Simulation summary

r²SCAN+rVV10 predicts that BaLa2S4 (C2/m, monoclinic) has a volume of the conventional unit cell of 822.1 Å³, a number of atoms in the cell of 28 and a volume per atom of 29.36 Å³. r2SCAN meta-GGA predicts that HfGe2 (P6222) has a unit-cell volume of 158.2 Å³ and a number of atoms in the cell of 9. r²SCAN+rVV10 gives CaYZnGaAs2O2 (R3m, rhombohedral) a unit cell volume (hexagonal axes) of 437.3 Å³ and a number of formula units Z of 3. r2SCAN meta-GGA gives Bi12HfO20 (I23, cubic) a unit cell volume of 1079 Å³ and a number of formula units Z of 2. DFT-LDA gives Li5Sn2 (R-3m, rhombohedral) a volume of the conventional unit cell (hexagonal axes, 21 atoms) of 352.9 Å³. r2SCAN meta-GGA predicts that Ir4Zn5Ga (C2/m, monoclinic) has a unit cell volume of 272.8 Å³ and a number of atoms in the cell of 20. r²SCAN+D3(BJ)-ATM predicts that Hf2N2Se (P63/mmc, hexagonal) has a unit cell volume (10 atoms) of 148.2 Å³. r²SCAN+rVV10 predicts that La3PTe2 (Immm, orthorhombic) has a cell volume V (12 atoms) of 379.2 Å³. r²SCAN+U gives KMoO2 (R-3m, rhombohedral) a conventional cell volume (hexagonal axes, 12 atoms) of 165.4 Å³. MACE-MPA-0 (machine-learned potential) gives SrMg2P2 (I4/mmm, tetragonal) a unit cell volume (10 atoms) of 226.4 Å³. r2SCAN meta-GGA predicts that MgBeSiB5 (P21/c, monoclinic) has a cell volume (Z = 4) of 306.6 Å³ and a volume per atom of 9.580 Å³. PET-OMat-S (machine-learned potential) gives VAgAl2 (P4/mmm, tetragonal) a cell volume of 61.73 Å³ and a number of formula units Z of 1. DFT (PBEsol) gives SrCa3Co2Ag2N2 (Fmmm) a unit cell volume of 729.3 Å³, a number of atoms in the cell of 40 and a volume per atom of 18.23 Å³. HSE06+D3 gives CaCdSeS (R3m, rhombohedral) a cell volume V (hexagonal axes, Z = 3) of 264.0 Å³. Stillinger-Weber (force field) predicts that HgZnTe2 (P3m1, trigonal) has a unit cell volume of 370.6 Å³ and a number of atoms in the cell of 12. r2SCAN meta-GGA gives LiCaAg2SnBi (P-4m2, tetragonal) a volume of the unit cell of 151.2 Å³ and a number of atoms in the cell of 6. r2SCAN meta-GGA predicts that hexagonal Laves phase Mn2Co3Ge has a unit cell volume of 153.5 Å³ and a number of formula units Z of 2. HSE06 hybrid DFT gives NaFeAlH6 (P312, trigonal) a unit-cell volume (9 atoms) of 80.67 Å³. PET-OMat-S (machine-learned potential) predicts that CrB-type CaSi (Cmcm, orthorhombic) has a unit cell volume of 190.3 Å³ and a number of atoms in the cell of 8. r2SCAN meta-GGA gives Cd3HgTe4 (Pm-3m, cubic) a unit-cell volume of 225.4 Å³ and a number of formula units Z of 1. DFT (PBEsol) gives KNaTe (P4/nmm, tetragonal) a cell volume V of 204.9 Å³ and a number of formula units Z of 2. DFT (PBEsol) predicts that TiCu2Co2 (I4/mmm) has a unit-cell volume (Z = 2) of 119.5 Å³. optB88-vdW gives AlOI (Pmmn, orthorhombic) a unit cell volume (Z = 2) of 120.0 Å³. r²SCAN+rVV10 predicts that K2NiBr6 (P4/mnc) has a unit cell volume (Z = 2) of 501.7 Å³. r²SCAN+rVV10 predicts that LiPt2Te3 (P-3m1, trigonal) has a conventional cell volume of 296.5 Å³ and a number of atoms in the cell of 12. optB86b-vdW gives stibnite-type BiSbSe3 a unit cell volume of 554.8 Å³ and a number of atoms in the cell of 20. DFT (PBEsol) predicts that GaSb (C2/m, monoclinic) has a volume of the unit cell of 230.2 Å³ and a number of atoms in the cell of 8. HISS gives HfZr3Ag2 (P4mm, tetragonal) a volume of the unit cell of 128.0 Å³ and a number of formula units Z of 1. r²SCAN+SOC gives PtCu2In (I-4m2) a conventional cell volume (8 atoms) of 116.9 Å³ and a volume per atom of 14.61 Å³. SevenNet-0 (machine-learned potential) gives Hf4TiCN4 (R3m, rhombohedral) a unit cell volume (hexagonal axes, 30 atoms) of 342.0 Å³. DFT (PBEsol) predicts that AlScO3 (P3m1) has a cell volume of 55.37 Å³ and a number of formula units Z of 1. r2SCAN meta-GGA predicts that W3SiN5 (R3m, rhombohedral) has a unit cell volume (hexagonal axes) of 276.8 Å³ and a number of formula units Z of 3.